Computed values

When a film of Fm-3m Pt(100) on P63/mmc Tc(10-10), fit 4 is calculated with r2SCAN+rVV10, the work of separation is 5.71 J/m², the shortest distance across is 2.59 Å and the contact potential is 1.09 eV.
We ran r2SCAN+rVV10 on a film of P42/mnm IrO2(100) on P21/c Ca3WO6(010) (remark: this method failed a lab check: work of separation) and found that its work of separation is 2.88 J/m².
When a film of F-43m ZnTe(100) on P4/nmm SnO(001) is calculated with r2SCAN+rVV10, the work of separation is 0.247 J/m², the shortest distance across is 2.86 Å and the interface dipole is 0.948 eV.
We ran r2SCAN+rVV10 on P6/mmm LaCu2(0001) on R-3 Mo3Te4(01-12), fit 3 and found that its work of separation is 1.66 J/m², its shortest distance across is 2.54 Å and its contact potential is -0.968 eV.
We ran r2SCAN+rVV10 on a film of Pm-3m BaZrO3(100) on Fd-3m Si(110), fit 2 and found that its work of separation is 1.07 J/m², its shortest distance across is 1.66 Å and its interface dipole is -1.41 eV.
We ran r2SCAN+rVV10 on a film of Pm-3n Nb3Ge(111) on Fm-3m Na2S(111) (remark: this method failed a lab check: work of separation) and found that its work of separation is 0.926 J/m².
When a film of P6/mmm HfB2(10-11) on R-3m B6As(10-11) is calculated with r2SCAN+rVV10 (remark: this method failed a lab check: work of separation), the work of separation is 2.29 J/m².
When a film of Fm-3m TaC(100) on Pm-3n Mo3Ge(100) is calculated with r2SCAN+rVV10, the work of separation is 2.86 J/m², the shortest distance across is 2.04 Å and the contact potential is -0.50 eV.
We ran r2SCAN+rVV10 on a film of Pm-3m SrZrO3(110) on F-43m InP(110) and found that its work of separation is 1.34 J/m², its shortest distance across is 2.13 Å and its interface dipole is -1.46 eV.
When Ag(001) on TaSi2(0001) (C40 structure) is calculated with r2SCAN+rVV10, the work of separation is 2.30 J/m², the work of adhesion (at most twice the metal's surface energy) is 2.30 J/m², the contact angle is 39 degrees and the spacing is 2.28 Å.
We ran r2SCAN+rVV10 on K(110)/NbSi2(11−21) and found that its work of separation is 0.98 J/m², its work of adhesion (at most twice the metal's surface energy) is 0.26 J/m², its contact angle is 0 degrees and its spacing is 2.58 Å.
When a film of Fm-3m ZrC(100) on I4/mcm Nb5Ge3(110) is calculated with r2SCAN+rVV10, the work of separation is 2.81 J/m², the shortest distance across is 2.14 Å and the contact potential is 0.186 eV.
When R-3m NaN3(01-12) on I4/mmm Bi2O2Se(101) is calculated with r2SCAN+rVV10, the work of separation is 0.308 J/m², the shortest distance across is 2.51 Å and the interface dipole is -0.196 eV.
We ran r2SCAN+rVV10 on a film of I4/mmm MoSi2(001) on P4/nmm ZrSiSe(001) and found that its work of separation is 0.78 J/m², its shortest distance across is 2.60 Å and its contact potential is -0.28 eV.
We ran r2SCAN+rVV10 on Sc(0001)/NaF(110) (remark: this method failed a lab check: a work of adhesion's change between two substrates) and found that its work of separation is 0.930 J/m², its work of adhesion (at most twice the metal's surface energy) is 0.932 J/m² and its contact angle is 112 degrees.
When a film of P21/c XeF4(10-2) on Pbam PbZrO3(100) is calculated with r2SCAN+rVV10, the work of separation is 1.20 J/m², the shortest distance across is 1.96 Å and the interface dipole is 1.42 eV.
We ran r2SCAN+rVV10 on a film of I-42d AgInSe2(101) on P3121 BaZnO2(10-10) and found that its work of separation is 1.20 J/m², its shortest distance across is 2.02 Å and its interface dipole is 1.36 eV.
When a film of Im-3m Ta(110) on P63mc BeO(11-20) is calculated with r2SCAN+rVV10 (remark: this method failed a lab check: work of separation), the work of separation is 1.34 J/m².
We ran r2SCAN+rVV10 on P63/mmc Ti2AlN(0001) on I4/mcm CoSn2(101) and found that its work of separation is 3.61 J/m², its shortest distance across is 2.57 Å and its contact potential is 0.46 eV.
When P42/mnm IrO2(110) on F-43m BeS(110) is calculated with r2SCAN+rVV10 (remark: this method failed a lab check: work of separation), the work of separation is 1.07 J/m².
We ran r2SCAN+rVV10 on a film of P63/mcm Ti5Si3(10-10) on I23 Bi12SiO20(110) (remark: this method failed a lab check: work of separation) and found that its work of separation is 3.91 J/m².
We ran r2SCAN+rVV10 on a film of P63/mmc InGaO3(11-20) on R-3m CuAlO2(01-12) and found that its work of separation is 1.12 J/m², its shortest distance across is 1.93 Å and its interface dipole is -0.858 eV.
When a film of Pm-3m ScRh3(100) on I-42d MgSiAs2(001) is calculated with r2SCAN+rVV10 (remark: this method failed a lab check: work of separation), the work of separation is 3.44 J/m².
When a film of Ia-3 Y2O3(110) on P42/nmc ZrO2(100) is calculated with r2SCAN+rVV10, the work of separation is 3.07 J/m², the shortest distance across is 2.09 Å and the interface dipole is -1.25 eV.
When a film of R-3m NaYS2(10-14) on I4/mmm Ba4As2O(001) is calculated with r2SCAN+rVV10, the work of separation is 0.526 J/m², the shortest distance across is 3.01 Å and the interface dipole is 0.915 eV.
When a film of Pm-3m TiRu(110) on Fd-3m Ge(100) is calculated with r2SCAN+rVV10 (remark: this method failed a lab check: work of separation), the work of separation is 2.88 J/m².
We ran r2SCAN+rVV10 on a film of Fm-3m ScB12(111) on Pnnm CrB4(001) and found that its work of separation is 4.79 J/m², its shortest distance across is 1.73 Å and its contact potential is 1.01 eV.
When Pt3Sn(111)/Pt2Si(101) is calculated with r2SCAN+rVV10, the work of separation is 2.60 J/m², the work of adhesion (at most twice the metal's surface energy) is 2.60 J/m², the contact angle is 58 degrees and the spacing is 2.08 Å.
We ran r2SCAN+rVV10 on a film of Pnma SrIn2O4(001) on Pm-3m SrTiO3(110) and found that its work of separation is 1.55 J/m², its shortest distance across is 1.93 Å and its interface dipole is -0.182 eV.
When a film of P63/mcm Zr5Ge3(10-10) on Fm-3m ThO2(110), fit 2 is calculated with r2SCAN+rVV10 (remark: this method failed a lab check: work of separation), the work of separation is 1.90 J/m².
When I41/amd ThSiO4(110) on P63mc ZnO(10-10) is calculated with r2SCAN+rVV10, the work of separation is 1.07 J/m², the shortest distance across is 1.95 Å and the interface dipole is 0.0408 eV.
We ran r2SCAN+rVV10 on a film of Fm-3m Al(111) on P-3m1 Ta2C(01-11) and found that its work of separation is 3.02 J/m², its shortest distance across is 2.25 Å and its contact potential is -0.52 eV.